First-principles data

r2SCAN gives CuRhTi4 (Cmmm, orthorhombic) a dNN(Ti–Cu) of 2.67 angstrom and a dNN(Ti–Rh) of 2.67 angstrom.